Computed values

According to HSE06, Ga3NPSb (P3m1) has a volume of the unit cell (6 atoms) of 118.7 Å³.
According to r2SCAN+SOC, Al4 P3 Sb1 (R3m, #160) has a volume of the unit cell (hexagonal axes) of 541.3 Å³ and a number of formula units Z of 3.
According to r2SCAN+rVV10, O30 S20 Si16 Sn9 (C2, #5) has a volume of the unit cell (150 atoms) of 2730 Å³.
According to r²SCAN, C2 N1 Zr3 (Immm, #71) has a volume of the unit cell (Z = 2) of 153.0 Å³.
At the MACE-MPA-0 (machine-learned potential) level, C2 Si1 Ta2 Zr1 (P6₃mc, #186) shows a volume of the unit cell (12 atoms) of 160.5 Å³ and a volume per atom of 13.38 Å³.
According to SevenNet-l3i5 (machine-learned potential), O4 Si1 Sn1 (Pmn2₁, #31) has a volume of the unit cell of 122.3 Å³, a number of formula units Z of 2 and a volume per atom of 10.19 Å³.
According to r²SCAN, Be4 C4 La1 Sc1 (P4/mmm, #123) has a volume of the unit cell of 94.30 Å³ and a number of atoms in the cell of 10.
At the PBE+D3 level, Ca1 F4 Mg1 (Pmn2₁, #31) shows a volume of the unit cell (Z = 2) of 138.0 Å³.